| Compound | Space group | Theory | Result |
|---|---|---|---|
| Cl₂CrF₄ | C2/m | r2SCAN+rVV10 | magnetisation 0.27 T; spin polarisation at Fermi level 85 % |
| K₂Ni(SO₄)₂·6H₂O | P2₁/c | r2SCAN+U | magnetisation 0.073 T |